Calculated properties

r2SCAN+rVV10 run on cubic RuAl(110)/orthorhombic BaZnF₄(010) stack (remark: this method failed a lab check: work of separation) finished: ideal work of separation (W_sep) = 0.55 J/m^2
r2SCAN+rVV10 run on tetragonal CdZnTe₂(112) [zincblende (110)]/cubic HfO₂(110) stack finished: ideal work of separation (W_sep) = 0.790 J/m^2, minimum interfacial distance = 1.87 Å, interfacial dipole energy = 1.53 eV
r2SCAN+rVV10 run on cubic ZrO₂(111)/cubic HfO₂(111) stack finished: ideal work of separation (W_sep) = 2.53 J/m^2, minimum interfacial distance = 2.19 Å, interfacial dipole energy = -0.0787 eV
r2SCAN+rVV10 run on P42/mnm MoO2(001) on P4/nmm CaHBr(001), fit 2 (remark: this method failed a lab check: work of separation) finished: ideal work of separation (W_sep) = 0.306 J/m^2
r2SCAN+rVV10 run on Pbcn W2C(111) on Im-3m Mo(110) finished: ideal work of separation (W_sep) = 5.04 J/m^2, minimum interfacial distance = 2.19 Å, work function of W₂C minus that of Mo = -0.28 eV
r2SCAN+rVV10 run on cubic CeO₂(110)/cubic LaAlO₃(110) stack finished: ideal work of separation (W_sep) = 1.42 J/m^2, minimum interfacial distance = 2.27 Å, interfacial dipole energy = -1.78 eV
r2SCAN+rVV10 run on P-3m1 MgO2H2(0001) on P-62m CaAgAs(10-10) finished: ideal work of separation (W_sep) = 0.800 J/m^2, minimum interfacial distance = 2.22 Å, interfacial dipole energy = -2.19 eV
r2SCAN+rVV10 run on rock-salt LiF(100)/cubic ScF₃(100) stack finished: ideal work of separation (W_sep) = 0.201 J/m^2, minimum interfacial distance = 1.94 Å, interfacial dipole energy = 0.260 eV